Computed values

SeTeTi in C2/m was studied in r²SCAN+rVV10, where its permittivity at 633 nm (ε1) equals 2.4 and its permittivity at 633 nm (ε2) equals 7.9. Within DFT (r2SCAN), Al₃IrNb₁₂ in Pmmm is found to have a permittivity at 633 nm (ε1) of -6.5 and a permittivity at 633 nm (ε2) of 33.